{"formula": "Be₄P₂S", "sg": "I-4m2", "xc": "TASK", "theoretical excess of the least direct gap over the band gap in TASK [eV]": 0.51}